| Crystal | Symmetry | Theory | Stiffness coefficient c46 [GPa] |
|---|---|---|---|
| Y5Si4 | P21/c | r²SCAN | 3.5 |
| Cu2Ga2Te3S | C2 | r2SCAN+rVV10 and r2SCAN | -0.3 |